DFT results

Q: What does r2SCAN give for the (0001) surface of Zr2InC MAX phase (P63/mmc)?
A: The adsorption energy of F by r2SCAN is -3.311 eV.